When GaO4V (#30) is calculated with PBEsol, the unit cell volume is 117.2 Å³ and the number of formula units Z is 2.
We ran r2SCAN on AgAu5Ga (#123) and found that its cell volume V is 126.0 Å³, its number of formula units Z is 1 and its volume per atom is 18.00 Å³.
When Al5NbTi2 (#25) is calculated with PET-OMat-S (machine-learned potential), the unit cell volume (8 atoms) is 129.1 Å³.
When CdMgTe4Zn2 (#8) is calculated with MACE-MPA-0 (machine-learned potential), the volume of the unit cell is 524.4 Å³ and the number of formula units Z is 2.
We ran LDA on CaHScSi (#187) and found that its unit cell volume is 71.57 Å³, its number of formula units Z is 1 and its volume per atom is 17.89 Å³.
We ran PBEsol on AgCu2Ni (#11) and found that its unit cell volume (8 atoms) is 100.1 Å³.
When alpha-GeSe (#62) is calculated with OFR2, the unit cell volume (Z = 4) is 184.7 Å³ and the volume per atom is 23.09 Å³.
We ran LDA on InP (#194) and found that its conventional cell volume is 81.40 Å³, its number of formula units Z is 2 and its volume per atom is 20.35 Å³.
We ran MACE-MPA-0 (machine-learned potential) on AlCu3Pt4 (#139) and found that its unit-cell volume (Z = 2) is 223.2 Å³.
When BrCaCl (#31) is calculated with r2SCAN, the conventional cell volume is 182.2 Å³ and the number of atoms in the cell is 6.
When B3O6Si (#5) is calculated with PBE, the unit cell volume (40 atoms) is 1170 Å³.
We ran r2SCAN on CuFTeZn (#129) and found that its unit cell volume (Z = 2) is 130.8 Å³.